DFT results

At the PBEsol level, TaIrRhZn in I-4m2 (under uniaxial strain of +1.5% in the [001] direction) shows a lowest optical-branch frequency at the BZ center (negative for an imaginary mode) of 130.8 cm^-1.

At the r2SCAN+U level, Yb2Co3O8 in C2 shows a V/N of 10.8 Å³/atom.

According to PET-OMAD-S (machine-learned potential), Rb2MgGeTe4 in I-42m has a lowest optical-branch frequency at the BZ center (negative for an imaginary mode) of 43.64 cm^-1.

At the PBEsol+D3(BJ) level, SbF3 in Ama2 shows a lowest optical-branch frequency at the BZ center (negative for an imaginary mode) of 72.28 cm^-1.

According to r2SCAN+rVV10, C12H9ClMnN8 in P-1 has a modulus of rigidity of 4.8 GPa, a Young's modulus of elasticity of 13.1 GPa, a Poisson ratio (ν) of 0.35, a volumetric mass density of 1.75 g/cm³, a bulk modulus of 13.7 GPa and a universal elastic anisotropy (A_U) of 3.7.

According to HSE06, K3ScBr6 in C2/c has a computed electronic band gap of 4.79 eV.

At the r2SCAN+rVV10 level, cubic SiGe(110)/tetragonal AlGaAs2(100) [zincblende (110)] shows a work of separation per unit interface area of 2.33 J/m2, a minimum film–substrate interatomic distance of 2.39 Å and an interfacial dipole shift of 0.42 eV.

At the r2SCAN level, PuGa2 in P6/mmm shows an imaginary part of the dielectric constant due to interband transitions at 0.5 eV of 23, an imaginary part of the dielectric constant due to interband transitions at 0.75 eV of 22, an imaginary part of the dielectric constant due to interband transitions at 1 eV of 19, an imaginary part of the dielectric constant due to interband transitions at 1.25 eV of 21, an imaginary part of the dielectric constant due to interband transitions at 1.5 eV of 21 and an imaginary part of the dielectric constant due to interband transitions at 2 eV of 13.

According to r2SCAN, Mg2Pd2Au7 in Immm has a number of electrons in occupied 4d states per Pd atom of 9.5, a barycentre of the filled part of the Pd 4d band referenced to the Fermi energy of -2.42 eV, a number of electrons in occupied 5d states per Au atom of 9.8 and a barycentre of the filled part of the Au 5d band referenced to the Fermi energy of -4.35 eV.

At the PBEsol+SOC level, CrNi2Ga in P4/mmm shows a net magnetization of 0.90 μB/atom.

According to r2SCAN+U, Ca2MnScO6 in P21/c has an enthalpy of formation of -2.86 eV per atom.

At the r2SCAN level, Ba3Mg2Zn3 in Cmcm shows a resistivity × MFP, worst axis of 46.3 ×10⁻¹⁶ Ω m² and a spin polarization P of the electric current of 4 %.

At the r2SCAN+rVV10 level, FeTa2Se6 in C2/m shows an iron electric field gradient (V_zz) of -1.59 ×10²¹ V/m², a Fe quadrupolar asymmetry parameter η_Q of 0.28, a tantalum electric field gradient (V_zz) of 4.79 ×10²¹ V/m², a Ta quadrupolar asymmetry parameter η_Q of 0.73, a Ta quadrupolar coupling constant C_Q (absolute value) of 367 MHz and a highest pure quadrupole resonance frequency of tantalum of 74.1 MHz.

According to rigid-ion Morse (force field), Ba4ZnO5 in I4 (remark: doubtful: it relaxed to a cell whose proportions differ from the given one's by over 8%) has a V/N of 18.6 Å³/atom.

At the r2SCAN level, Fe2Si in P-3m1 shows a resistivity × MFP, worst axis of 269 ×10⁻¹⁶ Ω m².

At the r2SCAN level, La2MnSnSe5 in Cmc21 shows a Néel temperature T_N of 37 K, a molecular-field ordering temperature of 209 K, a Weiss constant θ of -225 K, a magnon energy bandwidth of 23 meV and a maximum spin wave speed c_max of 15 km/s.

At the r2SCAN+U level, Cs3FeI5F in Pc shows a net magnetization of 0.00 μB/atom.

At the PET-OMat-S (machine-learned potential) level, Mg2C3 in Pnnm (pressure: 3 GPa) shows a V/N of 12.4 Å³/atom.

At the r2SCAN level, CuSe in P63mc shows a mean Bader atomic volume of copper of 14.2 Å3 and a mean Bader atomic volume of selenium of 26.1 Å3.

According to r2SCAN+rVV10 with HSE06 band edges, W0.75Mo0.25Te2/WSTe bilayer (remark: this method failed a lab check: barrier for holes) has a valence-band edge of WSTe above that of W0.75Mo0.25Te2 of 0.174 eV.

At the r2SCAN+rVV10 level, Ho6FeBi2 in P-62m shows an average Bader charge of Ho of 1.06 e, an average Bader charge of Fe of -2.55 e and an average Bader charge of Bi of -1.91 e.

According to r2SCAN, Y2GaP in Cmcm has a L* value of 69, an a* value of -1, a CIELAB b* of 0.00 and a C*_ab of 1.

According to r2SCAN, Ba8ZnSn2 in C2/m has a K_0 of 15 GPa.

At the r2SCAN level, CuTi2Se4 in Fd-3m shows a dip position in the reflection spectrum of 420 nm and a reflectance at the dip of 24 %.